First-principles data

Crystal; Space group; Method; Result
Au6MgAl; Fm-3m; r²SCAN; "unit-cell volume (Z = 4) 544.4 Å³; volume per atom 17.01 Å³"
Ta4W2Ga3C3; C2/c; r²SCAN; volume of the conventional unit cell (Z = 4) 664.3 Å³
TiNi6As; P4/mmm; GGA-PBEsol; "unit-cell volume 89.28 Å³; number of atoms in the cell 8; volume per atom 11.16 Å³"
C3HClTe3; P21/c; HSE06+D3(BJ); volume of the unit cell (32 atoms) 689.3 Å³
RbCrTeS; Cm; GGA-PBEsol; "volume of the conventional unit cell 609.4 Å³; number of formula units Z 6"
IrAsO4; I41md; vdW-DF-cx; "cell volume V 262.7 Å³; number of atoms in the cell 24"
RbAgO; P4/nmm; MACE-MPA-0 (machine-learned potential); volume of the conventional unit cell (6 atoms) 202.6 Å³
TiPtSe2Te2; Pm; rev-vdW-DF2; "unit cell volume (6 atoms) 143.3 Å³; volume per atom 23.88 Å³"
ZrTaSiN; R3m; r²SCAN; volume of the unit cell (hexagonal axes, 12 atoms) 176.0 Å³
MgSe; R3m; r2SCAN+rVV10; cell volume (hexagonal axes, Z = 9) 467.5 Å³
PdSnF6; Fm-3m; r²SCAN; "unit-cell volume 561.9 Å³; number of atoms in the cell 32; volume per atom 17.56 Å³"
pyrite-type RuO2; -; GGA-PBEsol; "unit cell volume 111.9 Å³; number of atoms in the cell 12"
Zr3Si3N8; P-6; GGA-PBEsol; unit cell volume (14 atoms) 189.3 Å³
SrAg2Br4; I422; r2SCAN+rVV10; "unit cell volume (Z = 2) 391.4 Å³; volume per atom 27.96 Å³"
BaCaAg2Te2F2; P4mm; PET-MAD-S 1.6 (machine-learned potential); "volume of the unit cell 184.2 Å³; number of formula units Z 1"
Ta7W; R-3m; GGA-PBEsol; "unit cell volume (hexagonal axes) 416.8 Å³; number of formula units Z 3; volume per atom 17.37 Å³"